Computed values

Formula  Symmetry  Theory  Result
LaScRh  P4/nmm  r2SCAN  electric field gradient (EFG) V_zz at lanthanum nuclei 13.4 ×10²¹ V/m²; asymmetry parameter η of the La EFG tensor 0.00; magnitude of C_Q(La) 66.6 MHz; max. NQR freq. (La) 14.3 MHz; electric field gradient (EFG) V_zz at scandium nuclei 2.04 ×10²¹ V/m²; asymmetry parameter η of the Sc EFG tensor 0.00
HfMn2SiC  Cmcm, #63  r2SCAN  electric field gradient (EFG) V_zz at hafnium nuclei 10.5 ×10²¹ V/m²; asymmetry parameter η of the Hf EFG tensor 0.27; magnitude of C_Q(Hf) 857 MHz; max. NQR freq. (Hf) 182 MHz; electric field gradient (EFG) V_zz at manganese nuclei -2.94 ×10²¹ V/m²; asymmetry parameter η of the Mn EFG tensor 0.84
dicobalt diphosphate  P-1, #2  r2SCAN+U  electric field gradient (EFG) V_zz at cobalt nuclei 9.24 ×10²¹ V/m²; asymmetry parameter η of the Co EFG tensor 0.53; magnitude of C_Q(Co) 93.8 MHz; max. NQR freq. (Co) 19.5 MHz; electric field gradient (EFG) V_zz at phosphorus nuclei 6.59 ×10²¹ V/m²; asymmetry parameter η of the P EFG tensor 0.06
BaAu4Zn6  P-6m2, #187  r2SCAN  electric field gradient (EFG) V_zz at barium nuclei -4.33 ×10²¹ V/m²; asymmetry parameter η of the Ba EFG tensor 0.00; magnitude of C_Q(Ba) 24.7 MHz; max. NQR freq. (Ba) 12.4 MHz
Ag4Au4In  I4/mmm, #139  r2SCAN  electric field gradient (EFG) V_zz at silver nuclei 2.81 ×10²¹ V/m²; asymmetry parameter η of the Ag EFG tensor 0.32; electric field gradient (EFG) V_zz at indium nuclei -1.23 ×10²¹ V/m²; asymmetry parameter η of the In EFG tensor 0.00; magnitude of C_Q(In) 22.9 MHz; max. NQR freq. (In) 3.81 MHz
CsRbNpBr6  P-31c, #163  r2SCAN+U  electric field gradient (EFG) V_zz at cesium nuclei 3.40 ×10²¹ V/m²; asymmetry parameter η of the Cs EFG tensor 0.00; magnitude of C_Q(Cs) 0.282 MHz; max. NQR freq. (Cs) 0.060 MHz; electric field gradient (EFG) V_zz at rubidium nuclei 2.57 ×10²¹ V/m²; asymmetry parameter η of the Rb EFG tensor 0.00
C11H14N2O7S  P21, #4  r2SCAN+rVV10  electric field gradient (EFG) V_zz at sulfur nuclei -2.28 ×10²¹ V/m²; asymmetry parameter η of the S EFG tensor 0.23; magnitude of C_Q(S) 3.82 MHz; max. NQR freq. (S) 1.93 MHz
SrAg2ZnSn  Imm2, #44  r2SCAN  electric field gradient (EFG) V_zz at strontium nuclei -1.92 ×10²¹ V/m²; asymmetry parameter η of the Sr EFG tensor 0.36; magnitude of C_Q(Sr) 14.1 MHz; max. NQR freq. (Sr) 2.33 MHz; electric field gradient (EFG) V_zz at zinc nuclei 2.41 ×10²¹ V/m²; asymmetry parameter η of the Zn EFG tensor 0.49
RbZnSnCl5  C2/c, #15  r2SCAN+rVV10  electric field gradient (EFG) V_zz at rubidium nuclei 4.27 ×10²¹ V/m²; asymmetry parameter η of the Rb EFG tensor 0.48; magnitude of C_Q(Rb) 13.8 MHz; max. NQR freq. (Rb) 7.15 MHz; electric field gradient (EFG) V_zz at zinc nuclei -1.40 ×10²¹ V/m²; asymmetry parameter η of the Zn EFG tensor 0.77
LaCoAl  Pbcm, #57  r2SCAN  electric field gradient (EFG) V_zz at lanthanum nuclei -12.3 ×10²¹ V/m²; asymmetry parameter η of the La EFG tensor 0.47; magnitude of C_Q(La) 61.3 MHz; max. NQR freq. (La) 12.8 MHz; electric field gradient (EFG) V_zz at cobalt nuclei 3.15 ×10²¹ V/m²; asymmetry parameter η of the Co EFG tensor 0.27
CoPt5  Cmmm, #65  r2SCAN  electric field gradient (EFG) V_zz at cobalt nuclei -2.32 ×10²¹ V/m²; asymmetry parameter η of the Co EFG tensor 0.84; magnitude of C_Q(Co) 23.6 MHz; max. NQR freq. (Co) 4.67 MHz
Ba2Hf3O8  C2/m  r2SCAN  electric field gradient (EFG) V_zz at barium nuclei -14.1 ×10²¹ V/m²; asymmetry parameter η of the Ba EFG tensor 0.33; magnitude of C_Q(Ba) 80.6 MHz; max. NQR freq. (Ba) 41.0 MHz
NpMoC2  Pnma  r2SCAN  electric field gradient (EFG) V_zz at molybdenum nuclei 7.05 ×10²¹ V/m²; asymmetry parameter η of the Mo EFG tensor 0.62; magnitude of C_Q(Mo) 3.75 MHz; max. NQR freq. (Mo) 1.06 MHz
ZnF6  P-1, #2  r2SCAN+rVV10  electric field gradient (EFG) V_zz at zinc nuclei 11.9 ×10²¹ V/m²; asymmetry parameter η of the Zn EFG tensor 0.28; magnitude of C_Q(Zn) 35.2 MHz; max. NQR freq. (Zn) 10.4 MHz
ordered MgGa2.5Al0.5  Pbam, #55  r2SCAN  electric field gradient (EFG) V_zz at magnesium nuclei 0.11 ×10²¹ V/m²; asymmetry parameter η of the Mg EFG tensor 0.90; magnitude of C_Q(Mg) 0.523 MHz; max. NQR freq. (Mg) 0.141 MHz; electric field gradient (EFG) V_zz at aluminum nuclei 0.43 ×10²¹ V/m²; asymmetry parameter η of the Al EFG tensor 0.47
Fe3Pd4Cu  P4/mmm, #123  r2SCAN  electric field gradient (EFG) V_zz at copper nuclei -0.65 ×10²¹ V/m²; asymmetry parameter η of the Cu EFG tensor 0.00; magnitude of C_Q(Cu) 3.47 MHz; max. NQR freq. (Cu) 1.73 MHz